Simulation summary

Calculations on Na2UO4 in Pbam with an optimally tuned hybrid with spin-orbit coupling yield a theoretical band-gap energy of 4.37 eV. With r²SCAN, we obtain for Ca₂Co₂Si₂C in C2/m a theoretical band-gap energy of 0.00 eV. With LC-ωPBE, we obtain for Pb₄V₂O₄(Se₂O₅)(SeO₃)₄ in Fdd2 (based on the r2SCAN crystal structure) a theoretical band-gap energy of 8.86 eV. Calculations on SrMnRuP₂ in I4̄m2 with HSE yield a theoretical band-gap energy of 0.00 eV. With HSE, we obtain for Nb₂VO₆ in P4₂/mnm a theoretical band-gap energy of 0.85 eV. With HSE, we obtain for Sr2NpPuO6 in P21/c a theoretical band-gap energy of 2.44 eV. With HSE, we obtain for Cu₄O(AsO₄)₂ in P1̄ a theoretical band-gap energy of 3.70 eV. With r²SCAN, we obtain for ZrTi₂Nb in P4/mmm a theoretical band-gap energy of 0.00 eV.